Formula  Space group  Case  Functional  G0W0 quasiparticle band gap including spin-orbit coupling (r2SCAN starting point) [eV]  Splitting between majority- and minority-spin CBMs in r²SCAN-based G0W0 with spin-orbit interaction [eV]  Position of the lowest empty d state relative to the CBM from r²SCAN-based G₀W₀ with spin-orbit coupling [eV]
La$_2$MgMnO$_6$  R$\bar{3}$  start: r²SCAN  spin-polarised G0W0@r²SCAN (with PBEsol+U's spin-orbit coupling added)  4.33  0.00  0.00